First-principles data

At the r2SCAN+rVV10 level, 1L-Sb2Te3 in contact with Sb(01-12) shows an unrelaxed interfacial cleavage energy of 0.364 J m⁻², an equilibrium interlayer distance d_eq of 3.46 Å, a work function Φ of the contact of 4.23 eV and a ΔE_vac on adding the sheet of 0.0663 eV. According to r2SCAN+rVV10, 1L-PdSe2 in contact with Nb(100) (remark: the sheet didn't stay whole) has an unrelaxed interfacial cleavage energy of 6.289 J m⁻², an equilibrium interlayer distance d_eq of 1.491 Å, a work function Φ of the contact of 3.631 eV and a ΔE_vac on adding the sheet of 1.599 eV. At the r2SCAN+rVV10 level, 1L-ZrS2 in contact with TaN(100) shows an unrelaxed interfacial cleavage energy of 2.146 J m⁻², an equilibrium interlayer distance d_eq of 2.488 Å, a work function Φ of the contact of 3.133 eV and a ΔE_vac on adding the sheet of 2.064 eV. According to r2SCAN+rVV10, 1L-HfSe2 in contact with PdBi2 has an unrelaxed interfacial cleavage energy of 0.395 J m⁻², an equilibrium interlayer distance d_eq of 3.318 Å, a work function Φ of the contact of 3.773 eV and a ΔE_vac on adding the sheet of 1.141 eV. At the r2SCAN+rVV10 level, 1L-antimonene in contact with MoSi2(110) shows an unrelaxed interfacial cleavage energy of 1.297 J m⁻², an equilibrium interlayer distance d_eq of 2.642 Å, a work function Φ of the contact of 4.144 eV and a ΔE_vac on adding the sheet of -0.062 eV. At the r2SCAN+rVV10 level, 1L-SnS in contact with PtTe2 shows an unrelaxed interfacial cleavage energy of 0.356 J m⁻², an equilibrium interlayer distance d_eq of 3.238 Å, a work function Φ of the contact of 4.400 eV and a ΔE_vac on adding the sheet of -0.186 eV. At the r2SCAN+rVV10 level, 1L-MoS2 in contact with Fe(110) shows an unrelaxed interfacial cleavage energy of 1.62 J m⁻², an equilibrium interlayer distance d_eq of 2.13 Å, a work function Φ of the contact of 4.97 eV and a ΔE_vac on adding the sheet of -0.0591 eV. According to r2SCAN+rVV10, 1L-h-BN in contact with ZrTe2 has an unrelaxed interfacial cleavage energy of 0.244 J m⁻², an equilibrium interlayer distance d_eq of 3.593 Å, a work function Φ of the contact of 5.012 eV and a ΔE_vac on adding the sheet of -0.171 eV.